First-principles data

At the DFT-PBEsol level, monoclinic Ba2BiTaO6 shows a volume of the unit cell of 310.4 Å³ and a number of formula units Z of 2.
At the DFT-r2SCAN level, orthorhombic SrMgIn2O5 (Cmcm) shows a volume of the conventional unit cell of 455.0 Å³ and a number of formula units Z of 4.